CaW2O2(PO4)2 (Fddd) | r²SCAN+U | mean-field critical temperature: 560 K | Weiss temperature: 560 K | total magnon bandwidth W_mag: 356 meV
BaPtBi (P63/mmc) | r²SCAN | mean-field critical temperature: 38 K | Weiss temperature: 38 K
Y4SnSb2 (I-42d) | r²SCAN | mean-field critical temperature: 455 K | Weiss temperature: 455 K | total magnon bandwidth W_mag: 712 meV
Bi2FeGaO6 (P21/c) | r²SCAN+U | mean-field critical temperature: 34 K | Weiss temperature: -93 K | total magnon bandwidth W_mag: 6.7 meV | spin-wave velocity v_sw (maximum): 4.0 km s⁻¹
YZrCo2Zn (Imm2) | r²SCAN | mean-field critical temperature: 368 K | Weiss temperature: 270 K | total magnon bandwidth W_mag: 357 meV
Ta2CrCo3 (R-3m) | r²SCAN | mean-field critical temperature: 620 K | Weiss temperature: 599 K
V12MnAl3 (Pmmm) | r²SCAN | mean-field critical temperature: 509 K | Weiss temperature: -536 K
Y6Co2Au (Immm) | r²SCAN | mean-field critical temperature: 537 K | Weiss temperature: 520 K
Nb4FeNi (P4/mcc) | r²SCAN | mean-field critical temperature: 556 K | Weiss temperature: 556 K
Zn2MnTeO6 (C2/c) | r²SCAN+U | mean-field critical temperature: 70 K | Weiss temperature: -70 K | total magnon bandwidth W_mag: 7.2 meV | spin-wave velocity v_sw (maximum): 2.9 km s⁻¹ | lowest magnon velocity: 0.68 km s⁻¹
CsIr(PO4)2 (C2/m) | r²SCAN | mean-field critical temperature: 260 K | Weiss temperature: -334 K